ScPt5 (space group Cmmm) was studied in r²SCAN, where its energy above the ground-state hull equals 6 meV/atom, its cohesive energy (E$_{coh}$) equals 6.16 eV per atom, its D(E$_{F}$) equals 0.95 per eV per atom, its γ$_{band}$ equals 13.38 mJ/(mol K²), its ρ equals 18.06 g/cm³ and its heat of formation with spin-orbit effects included equals -0.723 eV per atom.
Within r2SCAN+U, tetragonal Sr$_{2}$MnCrO$_{6}$ (space group P4/mmm) is found to have an energy above the ground-state hull of 39 meV/atom, a D(E$_{F}$) of 0.26 per eV per atom, a γ$_{band}$ of 6.0 mJ/(mol K²) and a ρ of 5.68 g/cm³.
tetragonal Ba$_{2}$PtAgN (space group P4/mmm) was studied in r2SCAN+rVV10, where its energy above the ground-state hull equals 71 meV/atom, its cohesive energy (E$_{coh}$) equals 4.28 eV per atom, its D(E$_{F}$) equals 0.36 per eV per atom, its γ$_{band}$ equals 4.20 mJ/(mol K²), its ρ equals 7.76 g/cm³ and its heat of formation with spin-orbit effects included equals -0.568 eV per atom.
Within PBEsol+DMFT, trigonal CrMoAs$_{4}$ (space group P$\bar{3}$m1) ((2+2) SL) is found to have a linear specific heat coefficient γ of 3.324 mJ/(mol K²).
tetragonal TiPt$_{9}$Al$_{2}$ (space group P4/mmm) was studied in r²SCAN, where its energy above the ground-state hull equals 0.0 meV/atom, its cohesive energy (E$_{coh}$) equals 6.06 eV per atom, its D(E$_{F}$) equals 0.54 per eV per atom, its γ$_{band}$ equals 15.2 mJ/(mol K²), its ρ equals 17.34 g/cm³ and its heat of formation with spin-orbit effects included equals -0.787 eV per atom.
Within r2SCAN, harmonic, rhombohedral AgGaS$_{2}$ (space group R$\bar{3}$m) is found to have an edge wavenumber ratio ν$_{high}$/ν$_{low}$ for the first gap in the r2SCAN lattice vibration spectrum (1 in the absence of a gap) of 1, a DFT-r2SCAN zero point energy of 29.7 meV/atom and a DFT (r2SCAN) vibrational entropy at T = 298 K of 147.6 J/(mol K). Experimentally, AgGaS2 (I-42d) has a standard entropy of 145.1 J/(mol K) (298 K, EMF).
Within PBEsol+DMFT, tetragonal Mg$_{2}$Hf$_{2}$Ti (space group I4/mmm) is found to have a linear specific heat coefficient γ of 8.700 mJ/(mol K²).
tetragonal ScPd$_{6}$Sb (space group P4/mmm) was studied in r²SCAN, where its energy above the ground-state hull equals 23 meV/atom, its cohesive energy (E$_{coh}$) equals 4.52 eV per atom, its D(E$_{F}$) equals 0.31 per eV per atom, its γ$_{band}$ equals 5.76 mJ/(mol K²), its ρ equals 10.51 g/cm³ and its heat of formation with spin-orbit effects included equals -0.618 eV per atom.